Simulation summary

Task: estimate the r2SCAN meta-GGA result for orthorhombic TaZrC2 [Pmmn].
Answer: cell volume 95.93 Å³, number of atoms in the cell 8 and volume per atom 11.99 Å³

Q: What does LC-ωPBE give for rhombohedral Cd3SnS3Te [R3m]?
A: The cell volume (hexagonal axes) is 654.3 Å³ and the number of atoms in the cell is 24.

Q: What does DFT (PBEsol) give for pyrochlore Y2Ti2O7 [Fd-3m]?
A: The cell volume (Z = 8) is 1015 Å³.

Q: What does r2SCAN meta-GGA give for rock salt scandium monosulfide?
A: The cell volume is 141.3 Å³, the number of formula units Z is 4 and the volume per atom is 17.66 Å³.

Task: estimate the r2SCAN meta-GGA result for orthorhombic ZrAu4Al2 [Pnma].
Answer: cell volume (Z = 4) 500.9 Å³

Q: What does r2SCAN+D3(BJ) give for cubic CaAgBi [F-43m]?
A: The cell volume is 325.9 Å³, the number of atoms in the cell is 12 and the volume per atom is 27.16 Å³.

Task: estimate the SevenNet-l3i5 (machine-learned potential) result for tetragonal BaCdPt2Ga [I-4m2].
Answer: cell volume (10 atoms) 232.2 Å³

Task: estimate the PET-OMAD-S (machine-learned potential) result for orthorhombic Sn2SiGeO8 [Pmmm].
Answer: cell volume 125.8 Å³ and number of atoms in the cell 12

Q: What does r2SCAN meta-GGA give for cubic MnFe7 [Fm-3m] (remark: doubtful: two programs disagree under PBEsol)?
A: The cell volume (32 atoms) is 398.9 Å³ and the volume per atom is 12.46 Å³.

Task: estimate the r2SCAN meta-GGA result for rhombohedral Li2Zn(CO3)2 [R-3].
Answer: cell volume (hexagonal axes, 33 atoms) 300.3 Å³

Task: estimate the PBE+D3(BJ) result for monoclinic BiInTa2Se8 [P2].
Answer: cell volume 297.1 Å³ and number of formula units Z 1

Q: What does r2SCAN meta-GGA give for monoclinic Zr2Ti2C3 [C2/m]?
A: The cell volume is 187.6 Å³, the number of formula units Z is 2 and the volume per atom is 13.40 Å³.

Q: What does PW91 give for InN (indium nitride)?
A: The cell volume (Z = 2) is 64.32 Å³.

Task: estimate the MEAM (force field) result for orthorhombic Mn2CoNi [Pmmm].
Answer: cell volume 46.18 Å³, number of formula units Z 1 and volume per atom 11.55 Å³

Task: estimate the DFT (PBEsol) result for rhombohedral NaYSe2 [R-3m].
Answer: cell volume (hexagonal axes) 299.1 Å³, number of formula units Z 3 and volume per atom 24.92 Å³

Task: estimate the r2SCAN+U result for tetragonal ZnMn2F6 [P4_2/mnm].
Answer: cell volume (Z = 2) 227.2 Å³ and volume per atom 12.62 Å³